First-principles data

Crystal & Space group & lab value & Theory & Result \\
\hline
C12H16Cu2N8 & Fdd2, orthorhombic & - & r²SCAN+rVV10 & convex hull distance ΔE_hull 201 meV/atom; cohesive energy per atom 4.66 eV/atom; ρ_calc 1.81 g/cm³ \\
GaGeAsS & P3m1 & - & r²SCAN+rVV10 & convex hull distance ΔE_hull 42 meV/atom; cohesive energy per atom 3.70 eV/atom; ρ_calc 4.49 g/cm³ \\
Cu(SeO2)2(AsF6)2 & C2 & - & DFT (r2SCAN) & convex hull distance ΔE_hull 14 meV/atom; cohesive energy per atom 3.48 eV/atom; ρ_calc 3.65 g/cm³ \\
C12H12ClNO3 & P-1 & - & r²SCAN+rVV10 & convex hull distance ΔE_hull 240 meV/atom; cohesive energy per atom 4.92 eV/atom; ρ_calc 1.52 g/cm³ \\
CsNaO3Sn & Cmcm, orthorhombic & - & DFT (r2SCAN) & convex hull distance ΔE_hull 48 meV/atom; cohesive energy per atom 4.05 eV/atom; ρ_calc 5.19 g/cm³; energy of formation including the spin-orbit interaction -1.787 eV/atom \\
F6SiTl2 & Fm-3m, cubic & density 5.72 g/cm³ & DFT (r2SCAN) & convex hull distance ΔE_hull 0.0 meV/atom; cohesive energy per atom 4.44 eV/atom; ρ_calc 6.08 g/cm³; energy of formation including the spin-orbit interaction -2.826 eV/atom \\
AsBaGa & Cm, monoclinic & - & r²SCAN+rVV10 & convex hull distance ΔE_hull 116 meV/atom; cohesive energy per atom 3.66 eV/atom; ρ_calc 5.48 g/cm³ \\
BrCuF6Rb2 & I4/mmm, tetragonal & - & DFT (r2SCAN) & convex hull distance ΔE_hull 63 meV/atom; cohesive energy per atom 3.23 eV/atom; ρ_calc 3.92 g/cm³ \\
Ca2F8Np & I4/mmm, tetragonal & - & r²SCAN+U & convex hull distance ΔE_hull 52 meV/atom; ρ_calc 4.74 g/cm³ \\
tetragonal AgInSe2 & - & cohesive energy 3.122 eV per atom (mass spectrometry), density 5.8 g/cm³ (chalcopyrite) & r²SCAN+rVV10 & convex hull distance ΔE_hull 0.0 meV/atom; cohesive energy per atom 3.30 eV/atom; ρ_calc 5.73 g/cm³ \\
C13H18N2OS & Cc, monoclinic & - & r²SCAN+rVV10 & convex hull distance ΔE_hull 157 meV/atom; cohesive energy per atom 4.63 eV/atom; ρ_calc 1.36 g/cm³ \\
YbFeF6 & R-3 & - & r²SCAN+U & convex hull distance ΔE_hull 41 meV/atom; ρ_calc 4.63 g/cm³; energy of formation including the spin-orbit interaction -3.337 eV/atom \\
Br4Cl2K2Th & C2/m, monoclinic & - & r²SCAN+rVV10 & convex hull distance ΔE_hull 37 meV/atom; cohesive energy per atom 3.99 eV/atom; ρ_calc 3.79 g/cm³; energy of formation including the spin-orbit interaction -2.132 eV/atom \\
C6H4Cl2N2O2 & P2_1/c, monoclinic & - & r²SCAN+rVV10 & convex hull distance ΔE_hull 400 meV/atom; cohesive energy per atom 4.75 eV/atom; ρ_calc 1.84 g/cm³ \\
ordered MnI1.5Br0.5 & P3m1, trigonal & - & r²SCAN+U+rVV10 & convex hull distance ΔE_hull 12 meV/atom; ρ_calc 4.91 g/cm³; energy of formation including the spin-orbit interaction -0.924 eV/atom \\
Mn5O8 & C2/m, monoclinic & density 4.85 g/cm³ (monoclinic, 293 K) & r²SCAN+U & convex hull distance ΔE_hull 61 meV/atom; ρ_calc 4.31 g/cm³ \\
Ag2CaF6Mg & P2_1/c, monoclinic & - & DFT (r2SCAN) & convex hull distance ΔE_hull 37 meV/atom; cohesive energy per atom 4.34 eV/atom; ρ_calc 4.87 g/cm³ \\
ordered Cs0.625K0.375Cl & R-3m, rhombohedral & - & r²SCAN+rVV10 & convex hull distance ΔE_hull 43 meV/atom; cohesive energy per atom 3.35 eV/atom; ρ_calc 2.97 g/cm³ \\
Ca4P6N12S & I-43m & - & DFT (r2SCAN) & convex hull distance ΔE_hull 1 meV/atom; cohesive energy per atom 5.04 eV/atom; ρ_calc 2.79 g/cm³ \\
Cl6O2PSb & P2_1/c, monoclinic & - & r²SCAN+rVV10 & convex hull distance ΔE_hull 0.0 meV/atom; cohesive energy per atom 3.28 eV/atom; ρ_calc 2.70 g/cm³; energy of formation including the spin-orbit interaction -1.283 eV/atom \\
CrLi3O8V4 & C2/m, monoclinic & - & r²SCAN+U & convex hull distance ΔE_hull 10 meV/atom; ρ_calc 4.59 g/cm³ \\
TlTiO(PO4) & Pnna & TlTiO(PO4) (Pna21): density 5.41 g/cm³ (single crystal) & DFT (r2SCAN) & convex hull distance ΔE_hull 0.0 meV/atom; cohesive energy per atom 5.61 eV/atom; ρ_calc 5.45 g/cm³; energy of formation including the spin-orbit interaction -2.540 eV/atom \\
As3In2K3 & Cmce, orthorhombic & - & r²SCAN+rVV10 & convex hull distance ΔE_hull 0.0 meV/atom; cohesive energy per atom 2.75 eV/atom; ρ_calc 3.85 g/cm³ \\
B2GdO6Sc & R-3, rhombohedral & - & DFT (r2SCAN) & convex hull distance ΔE_hull 14 meV/atom; cohesive energy per atom 7.03 eV/atom; ρ_calc 4.76 g/cm³ \\